Simulation summary

a Sr$_{3}$SnO(100)/Hg$_{2}$GeSe$_{4}$(001) stack was studied in r²SCAN+rVV10, where its minimum distance across the interface d$_{min}$ equals 2.98 angstrom and its interface dipole potential equals -1.47 eV.
Ni$_{2}$CaB$_{2}$ (C2/c) was studied in DFT-r2SCAN, where its Ni 3d electron count per atom (filled states) equals 8.8, its Ni 3d-band center vs. E$_{F}$ (occupied states) equals -2.39 eV, its B 2p electron count per atom (filled states) equals 2.9 and its B 2p-band center vs. E$_{F}$ (occupied states) equals -3.76 eV.
Within vdW-DF-C09, VCa$_{5}$O$_{6}$ (C2/m) ([010] axis strained uniaxially by -1%) (remark: not the ground state) is found to have a net magnetic moment μ of 0.25 Bohr magnetons per atom.
ZnPt$_{2}$La$_{2}$ (P4/mbm) was studied in DFT-r2SCAN, where its real part of the relative permittivity at 633 nm equals -3.7 and its imaginary part of the dielectric function at 633 nm equals 14.
Within DFT-r2SCAN, SnHf$_{2}$Sc (Cmcm) is found to have a ρ$_{calc}$ of 9.91 g cm⁻³, an E$_{compound}$ − E$_{competing}$ phases of 135 meV/atom, a crystal binding energy relative to isolated atoms of 5.31 eV atom⁻¹ and a DOS at E$_{F}$ of 0.66 per eV per atom.
FeYC (Imma) was studied in DFT-r2SCAN, where its mean local plus induced spin moment per Fe atom equals 1.34 Bohr magnetons.
Within DFT-r2SCAN, PtBi$_{3}$O$_{7}$ (C222$_{1}$) is found to have a V/N of 14.1 Å³ per atom.
SnBaP (P4/nmm) was studied in r²SCAN+rVV10, where its Ba 5d projected DOS at the Fermi level (states/eV per Ba atom) equals 0.15, its Sn 5s projected DOS at the Fermi level (states/eV per Sn atom) equals 0.046, its Sn 5p projected DOS at the Fermi level (states/eV per Sn atom) equals 0.42 and its P 3p projected DOS at the Fermi level (states/eV per P atom) equals 0.37.
SO2 (Aea2) (+1.6% uniaxial strain along [100], other dimensions held) was studied in HSE06+D3, where its nearest-neighbor distance averaged over all atoms equals 1.423 angstrom, its shortest O nearest-neighbour distance equals 1.423 angstrom and its longest O bond length in the first coordination shell equals 1.423 angstrom.
A F-on-Se substitution in Zn$_{3}$CdSe$_{4}$ (P$\bar{4}$3m) was studied in r²SCAN with HSE06 band edges, where its emission linewidth at room temperature for hole capture by the -1 charge state equals 0.41 eV.
Within DFT-r2SCAN, Pt$_{12}$Pd$_{3}$Fe (P4/mmm) is found to have a Fe 3d projected DOS at the Fermi level (states/eV per Fe atom) of 0.44, a Pd 4d projected DOS at the Fermi level (states/eV per Pd atom) of 1.23 and a Pt 5d projected DOS at the Fermi level (states/eV per Pt atom) of 1.19.
Within r²SCAN+U, Mn$_{2}$O$_{3}$ (P$\bar{1}$) is found to have a calculated smallest valence-to-conduction band separation at the same k-point of 1.32 eV. In experiments on it, the band gap is 0.45 eV (ζ, perovskite, direct).
Within r²SCAN+rVV10, C$_{10}$H$_{17}$N$_{3}$O$_{6}$ (P$\bar{1}$) is found to have a Bader volume averaged over C sites of 9.3 Å^3, a Bader volume averaged over H sites of 5.5 Å^3, a Bader volume averaged over O sites of 16.8 Å^3 and a Bader volume averaged over N sites of 7.1 Å^3.
Within r²SCAN+rVV10 with HSE06 band edges, a S vacancy in herzenbergite (SnS) (remark: further charges may be stable) is found to have a transition level ε(+2/0) measured from the VBM of 0.47 eV, a transition level ε(+2/0) measured down from the CBM of 0.71 eV, a transition level ε(0/-2) measured from the VBM of 1.12 eV and a transition level ε(0/-2) measured down from the CBM of 0.06 eV.
Within r²SCAN+U, SnCoNiF$_{6}$ (P312) is found to have a maximum spin moment within an atomic sphere of 2.65 Bohr magnetons.
Within DFT-r2SCAN, CuPS$_{3}$ (P4$_{2}$/mnm) (T = 300 K) is found to have a single-grain lattice thermal conductivity κ$_{l}$ (a axis, 100 nm grain) of 1.7 W/(m K), a grain-interior phonon thermal conductivity parallel to b at 100 nm grain size of 1.7 W/(m K) and a c-axis κ$_{ph}$ within one 100 nm crystallite of 1.9 W/(m K).